1. Ga2Al2N3As in #35: r²SCAN E_f -0.6 eV atom⁻¹
2. Hg2SnSiBi4 in I-4: MS0 (remark: doubtful: it includes the strain energy of another functional's geometry) E_f 0.2 eV atom⁻¹
3. NaVSi2O6 in #15: revPBE+D3 E_f -2.5 eV atom⁻¹
4. Ag2LiSbTe4 in #121: HSE E_f -0.3 eV atom⁻¹
5. LaRuGe in #129: r2SCAN+rVV10 E_f -0.7 eV atom⁻¹
6. AuU(PO4)2 in #12: r2SCAN+U E_f -2.4 eV atom⁻¹
7. Co3Zn2Sn in P-3m1: GGA-PBEsol E_f -0.1 eV atom⁻¹
8. TiMo2 in #63: optB88-vdW (remark: doubtful: it includes the strain energy of another functional's geometry) E_f -0.1 eV atom⁻¹
9. Hg2ZnSeTe2 in #119: PBEsol+D3 E_f -0.2 eV atom⁻¹
10. delta-Y2S3 in P21/m: rev-vdW-DF2 E_f -2.2 eV atom⁻¹ [measured: formation enthalpy -1180 kJ/mol (298 K)]
11. Ti4AlPbC2 in #187: LAK E_f -0.6 eV atom⁻¹
12. Hg2Nb2O7 pyrochlore: r²SCAN E_f -2.0 eV atom⁻¹
13. CaAg2F12 in #115: r2SCAN+rVV10 E_f -1.5 eV atom⁻¹
14. MgCu2 in Fd-3m: PBE+D3 E_f -0.1 eV atom⁻¹ [measured: formation enthalpy -33.9 kJ/mol (MgCu2 type (C15), 298 K)]
15. Co2PdSi2 in P4/mbm: MACE-MPA-0 (machine-learned potential) E_f -0.5 eV atom⁻¹
16. TiMn4Mo5 in #123: r²SCAN (remark: doubtful) E_f 0.2 eV atom⁻¹
17. LaRh2B in #180: r²SCAN E_f -0.7 eV atom⁻¹
18. CaOs3PdSb12 in #148: r²SCAN E_f -0.3 eV atom⁻¹
19. HfTaB4 in #191: r²SCAN E_f -0.9 eV atom⁻¹
20. Ba3Ni4As4 in #47: r²SCAN E_f -0.7 eV atom⁻¹
21. MgAs2 in #92: r2SCAN+rVV10 E_f -0.4 eV atom⁻¹
22. SrCaAg4Ge2S8 in P222: r²SCAN E_f -0.9 eV atom⁻¹
23. Sc3AlIr4 in Im-3m: TPSS (remark: doubtful: it includes the strain energy of another functional's geometry) E_f -1.0 eV atom⁻¹
24. TbScSb in #129: r2SCAN+rVV10 E_f -1.0 eV atom⁻¹